Computed values

1. Ga8Rh3Tm3 [Immm, No. 71]: r2SCAN real permittivity ε′ at 633 nm 2.6, imaginary part of the dielectric function at 633 nm 22